Simulation summary

r2SCAN+rVV10 shifted to the HSE06 gap run on Sn4GeTe4Se [R3m, #160] finished: calculated onset above band gap = 0.19 eV, onset of direct absorption at 10 per μm = 0.89 eV, direct absorption at 589 nm = 120 per μm, efficiency of an ideal solar cell 0.5 μm thick by direct absorption = 6.8 %